{"compound": "ThCr2Si2-type BaPd2As2", "space_group": "I4/mmm", "method": "r2SCAN meta-GGA", "E_coh [eV/atom]": 4.02}
{"compound": "La10OSe14", "space_group": "I41/acd, #142", "method": "r2SCAN+rVV10", "E_coh [eV/atom]": 5.79}
{"compound": "Ti4BaO9", "space_group": "Pmmn, #59", "method": "r2SCAN meta-GGA", "E_coh [eV/atom]": 6.68}